First-principles data

formula & space group & method & result \\
\hline
AsSbSeTe$_{2}$ & Imm2 & PBEsol & volume of the unit cell 533.0 Å³; number of atoms in the cell 20 \\
Ti$_{4}$VC$_{2}$N$_{3}$ & R3m & PET-OMat-S (machine-learned potential) & volume of the unit cell (hexagonal axes) 290.1 Å³; number of atoms in the cell 30 \\
Ti$_{2}$Pt & C2/m & SevenNet-l3i5 (machine-learned potential) & volume of the unit cell 95.95 Å³; number of formula units Z 2; volume per atom 15.99 Å³ \\
SiS$_{2}$ (silicon disulfide) & P2$_{1}$/c & r²SCAN+rVV10 & volume of the unit cell 273.7 Å³; number of formula units Z 4; volume per atom 22.81 Å³ \\